Calculated properties

C14H11Cl2N (P2_1, No. 4) by r²SCAN with spin–orbit coupling → r2SCAN gap with the coupling 2.41 eV